* tetragonal Mn2CoPd (space group P4/mmm, #123): DFT (r2SCAN) distance to the convex hull 61 meV/atom, E_coh per atom 4.13 eV/atom, electronic DOS g(E_F) 0.30 per eV per atom, band-structure Sommerfeld coefficient γ_band 2.84 mJ/(mol K²), calculated density 8.54 g/cm³
* Ru2Ir9Co (space group P4/mmm), at 4.5 GPa: PBEsol+DMFT Sommerfeld coefficient γ 28.27 mJ/(mol K²)
* tetragonal Co4Al3Si (space group P4/mmm, #123): PBEsol+DMFT Sommerfeld coefficient γ 22.360 mJ/(mol K²)
* Mn3C2 (space group Pnma): DFT (r2SCAN) distance to the convex hull 86 meV/atom, E_coh per atom 4.97 eV/atom, electronic DOS g(E_F) 0.46 per eV per atom, band-structure Sommerfeld coefficient γ_band 5.40 mJ/(mol K²), calculated density 6.85 g/cm³
* hexagonal Ti2Ni12P7 (space group P-6, #174): DFT (r2SCAN) distance to the convex hull 0.0 meV/atom, E_coh per atom 4.94 eV/atom, electronic DOS g(E_F) 0.40 per eV per atom, band-structure Sommerfeld coefficient γ_band 19.5 mJ/(mol K²), calculated density 7.07 g/cm³
* tetragonal Mg2CuGaSe4 (space group I-42m, #121): DFT (PBEsol) softest optical mode frequency at q = 0 (negative if unstable) 60.74 cm^-1, coefficient of linear expansion at 300 K averaged over the three principal axes 5.619 10⁻⁶/K, Grüneisen parameter at 300 K 0.596, constant-pressure heat capacity at 300 K 186.88 J/(mol K), third-law entropy at 298.15 K 281.84 J/(mol K)
* orthorhombic La2Pt3Ga5 (space group Ibam, #72): DFT (r2SCAN) distance to the convex hull 0.0 meV/atom, E_coh per atom 4.93 eV/atom, electronic DOS g(E_F) 0.50 per eV per atom, band-structure Sommerfeld coefficient γ_band 11.8 mJ/(mol K²), calculated density 10.35 g/cm³, SOC-corrected formation energy -1.009 eV/atom
* BaCa4Au2 (space group P21/m): DFT (r2SCAN) distance to the convex hull 60 meV/atom, E_coh per atom 2.96 eV/atom, electronic DOS g(E_F) 0.87 per eV per atom, band-structure Sommerfeld coefficient γ_band 14.35 mJ/(mol K²), calculated density 4.84 g/cm³, SOC-corrected formation energy -0.511 eV/atom
* NaPu3Br8 (space group R-3m): r²SCAN+rVV10 distance to the convex hull 30 meV/atom, E_coh per atom 3.87 eV/atom, electronic DOS g(E_F) 0.60 per eV per atom, band-structure Sommerfeld coefficient γ_band 16.9 mJ/(mol K²), calculated density 5.76 g/cm³, SOC-corrected formation energy -1.794 eV/atom
* Ru3Be17 (space group Im-3): DFT (r2SCAN) distance to the convex hull 0.0 meV/atom, E_coh per atom 4.46 eV/atom, electronic DOS g(E_F) 0.14 per eV per atom, band-structure Sommerfeld coefficient γ_band 6.8 mJ/(mol K²), calculated density 4.21 g/cm³; vs measured: density 4.158 g/cm³ (X-ray density)
* FeRuIr2 (space group Pmmm): DFT (r2SCAN) distance to the convex hull 59 meV/atom, E_coh per atom 6.37 eV/atom, electronic DOS g(E_F) 0.78 per eV per atom, band-structure Sommerfeld coefficient γ_band 7.32 mJ/(mol K²), calculated density 16.56 g/cm³, SOC-corrected formation energy -0.072 eV/atom
* tetragonal IrCo3CuAl3 (space group P4mm, #99): PBEsol+DMFT Sommerfeld coefficient γ 86.72 mJ/(mol K²)
* amorphous W77N18Si5: DFT (r2SCAN) (remark: a learned potential made the glass; some cells are partly ordered) electronic DOS g(E_F) 0.52 per eV per atom, bare electronic specific heat coefficient 1.4 ×10⁻⁴ k_B/K per atom
* monoclinic Cs2Pt3O8 (space group C2/m, #12): DFT (r2SCAN) distance to the convex hull 0.0 meV/atom, E_coh per atom 4.05 eV/atom, electronic DOS g(E_F) 0.10 per eV per atom, band-structure Sommerfeld coefficient γ_band 3.0 mJ/(mol K²), calculated density 7.24 g/cm³, SOC-corrected formation energy -0.911 eV/atom
* Cr2RhPt9 (space group P4/mmm): DFT (r2SCAN) distance to the convex hull 6 meV/atom, E_coh per atom 5.53 eV/atom, electronic DOS g(E_F) 1.28 per eV per atom, band-structure Sommerfeld coefficient γ_band 36.1 mJ/(mol K²), calculated density 18.25 g/cm³, SOC-corrected formation energy -0.221 eV/atom
* monoclinic Cu2Ga2Se3S (space group C2, #5): DFT (PBEsol) coefficient of linear expansion at 300 K averaged over the three principal axes 7.608 10⁻⁶/K, Grüneisen parameter at 300 K 0.908, constant-pressure heat capacity at 300 K 187.60 J/(mol K), third-law entropy at 298.15 K 276.08 J/(mol K)